{"formula": "Ca(N3)2 (calcium azide)", "sg": "Fddd, No. 70", "xc": "DFT (r2SCAN)", "vib. free energy (50 K) [meV atom⁻¹]": 109, "vib. free energy (100 K) [meV atom⁻¹]": 107, "vib. free energy (200 K) [meV atom⁻¹]": 97, "vib. free energy (298 K) [meV atom⁻¹]": 81, "vib. free energy (600 K) [meV atom⁻¹]": -1, "vib. free energy (1000 K) [meV atom⁻¹]": -159}
{"formula": "Ca2FePdO6", "sg": "P2_1/c, No. 14", "xc": "r2SCAN+U", "Vzz at the Ca nucleus [×10²¹ V/m²]": -2.22, "quadrupole asymmetry parameter for calcium": 0.48, "modulus of the calcium nuclear quadrupole coupling e²Qq/h [MHz]": 2.19, "highest-frequency Ca NQR line [MHz]": 0.459, "Vzz at the Fe nucleus [×10²¹ V/m²]": -1.19, "quadrupole asymmetry parameter for iron": 0.33}
{"formula": "Nb3SI3Br3Cl", "sg": "P3m1, No. 156", "xc": "r2SCAN+rVV10", "Vzz at the Br nucleus [×10²¹ V/m²]": -12.6, "quadrupole asymmetry parameter for bromine": 0.47, "modulus of the bromine nuclear quadrupole coupling e²Qq/h [MHz]": 94.1, "highest-frequency Br NQR line [MHz]": 48.8, "Vzz at the Cl nucleus [×10²¹ V/m²]": -6.97, "quadrupole asymmetry parameter for chlorine": 0.00}
{"formula": "Ba4Zn5As4O3", "sg": "C222_1, No. 20", "xc": "r2SCAN+rVV10", "formation energy per atom [eV atom⁻¹]": -1.45}
{"formula": "PdCuZn2", "sg": "P4/mmm", "case": "In substituting for Pd, 1 in 8", "xc": "DFT-LDA", "remark": "doubtful: it includes the strain energy of another functional's geometry", "substitution energy E_sub [eV]": 1.81}
{"formula": "Ni3Ag6InSb", "sg": "Cm", "xc": "PBEsol+DMFT", "long-time d-shell moment in the paramagnet (maximum over sites) [μB]": 0.250, "largest instantaneous d-electron local moment [μB]": 0.977, "quasiparticle mass enhancement factor m*/mb": 1.630}
{"formula": "FeV(PO4)2F2", "sg": "P-1, No. 2", "xc": "r2SCAN+U", "magnetic transition temperature from mean-field theory (MFT) [K]": 32, "asymptotic Curie temperature [K]": -33, "bandwidth of spin-wave excitations [meV]": 3.4, "fastest spin-wave speed [km/s]": 2.4, "slowest magnon speed [km/s]": 0.28}
{"formula": "K4PdP2S8", "sg": "P-1, No. 2", "xc": "r2SCAN+rVV10", "electron DOS mass mde [m_e]": 3.9, "effective density of states for electrons at room temperature [cm⁻³]": 1.9e+20, "energy offset of the second conduction band from the first [eV]": 1.19, "valence-band hole effective mass [m_e]": 3.9, "DOS effective mass m*_DOS (holes) [m_e]": 5.7, "effective density of states for holes at room temperature [cm⁻³]": 3.4e+20}
{"formula": "GaSbO4", "sg": "I41md", "xc": "DFT (r2SCAN)", "peak center of the strongest Raman line [1/cm]": 667, "percentage of the total Raman spectral area in the strongest line": 36, "absolute Raman efficiency of the dominant peak [×10⁻⁹ per cm per sr]": 83, "Raman scattering efficiency dS/dΩ summed over all modes [×10⁻⁹ per cm per sr]": 230, "average electronic contribution to the dielectric constant": 4.08}
{"formula": "Co4NiRhIr2", "sg": "P4/mmm, No. 123", "xc": "DFT (r2SCAN)", "ħω_p (intraband, unscreened) [eV]": 5.88, "smallest eigenvalue of the unscreened plasma frequency tensor [eV]": 5.35, "first (lowest) plasmon energy [eV]": 21.82, "localised surface plasmon Q factor (−ε1/ε2) for 633 nm light": 0.44, "solar absorptance at zero transmittance [%]": 29, "visible light transmittance of a 10 nm film [%]": 16}
{"formula": "Cs2ZnF5", "sg": "P4/mmm", "xc": "hybrid DFT (HSE06)", "formation energy per atom [eV atom⁻¹]": -2.27}
{"formula": "Ni2Pd4Co3In3", "sg": "P3m1, No. 156", "xc": "DFT (PBEsol)", "formation energy per atom [eV atom⁻¹]": -0.06}
{"formula": "Sc2ZrSe4", "sg": "C2/m, No. 12", "xc": "DFT (r2SCAN)", "real part of the dielectric function at 633 nm": 2.8, "ε″(633 nm)": 4.3}
{"formula": "PtSeS", "sg": "R-3m, No. 166", "xc": "hybrid DFT (HSE06)", "calculated band gap Eg [eV]": 0.73}
{"formula": "Y3CuGeS7", "sg": "P6_3, No. 173", "case": "germanium antisite on the yttrium site (Ge_Y), growth conditions most conducive to defect formation", "xc": "r2SCAN with HSE06 band edges", "defect formation energy E^f for a mid-gap Fermi level [eV]": 0.89}
{"formula": "Ba3InS4Cl", "sg": "I4/mcm, No. 140", "case": "geometry: r2SCAN-rVV10", "xc": "hybrid DFT (HSE06)", "calculated minimum vertical gap between the valence and conduction bands [eV]": 3.99}
{"formula": "CaSnTeO6", "sg": "P-31c", "case": "electrons", "xc": "r2SCAN + SOC", "absolute Seebeck coefficient S(T = 600 K) at doping level N = 1e+18 cm⁻³ [μV/K]": -477, "absolute Seebeck coefficient S(T = 600 K) at doping level N = 1e+19 cm⁻³ [μV/K]": -283, "absolute Seebeck coefficient S(T = 600 K) at doping level N = 1e+20 cm⁻³ [μV/K]": -115}
{"formula": "TiNbMo6", "sg": "P4/mmm, No. 123", "xc": "DFT (r2SCAN)", "bulk modulus B0 [GPa]": 240}
{"formula": "Ag2TeO3 (silver tellurite)", "sg": "C2/m, No. 12", "xc": "r2SCAN+rVV10 shifted to the HSE06 gap", "nb(589 nm)": 2.13, "refractive index at 589 nm at 14° to the c axis": 2.14, "refractive index for 589 nm light polarised at an angle of 17° to the a-axis": 2.17}
{"formula": "AuTi5N4", "sg": "R-3m", "xc": "DFT (r2SCAN)", "ħω_p (intraband, unscreened) [eV]": 3.92, "smallest eigenvalue of the unscreened plasma frequency tensor [eV]": 2.81, "first (lowest) plasmon energy [eV]": 12.62, "localised surface plasmon Q factor (−ε1/ε2) for 633 nm light": 0.93, "solar absorptance at zero transmittance [%]": 34, "visible light transmittance of a 10 nm film [%]": 37}
{"formula": "Pm-3m SrZrO3(110) on P-3m1 SrMg2Sb2(0001)", "xc": "r2SCAN+rVV10 with HSE06 band edges", "barrier height for holes going from SrZrO3 to SrMg2Sb2 [eV]": -3.60, "barrier height for electrons going from SrMg2Sb2 to SrZrO3 [eV]": -0.0430}
{"formula": "La2AgGa4Al3", "sg": "P-4m2", "xc": "DFT (r2SCAN)", "ρ × λ (worst axis) [×10⁻¹⁶ Ω m²]": 56.4}
{"formula": "Mg2Al2Se3S2", "sg": "P-3m1", "xc": "r2SCAN+rVV10", "rms atomic displacement of magnesium per Cartesian direction at 0 K [Å]": 0.060, "rms atomic displacement of aluminum per Cartesian direction at 0 K [Å]": 0.052, "rms atomic displacement of selenium per Cartesian direction at 0 K [Å]": 0.043, "rms atomic displacement of sulfur per Cartesian direction at 0 K [Å]": 0.054}
{"formula": "SiAsSe", "sg": "Pnna, No. 52", "case": "calculated at 600 K", "xc": "r2SCAN+rVV10", "median group velocity of heat-carrying phonons along the direction of lowest thermal conductivity [km/s]": 1.3, "median τ of heat-carrying phonons along the direction of lowest κ [ps]": 27}